## intermetallic CoNiPt2(102) surface (space group P4/mmm)
r²SCAN results
remark: on (102), next to Ni
ΔE‡_diss(H2S*, r²SCAN): 0.17 eV
ETS(H2S dissociation, r²SCAN): -0.58 eV